Computed values

## Ga₂SeS in R3m, two-dimensional crystal, 1 layer
PBE+D3(BJ) results
energy of cleavage: 0.30 J m⁻²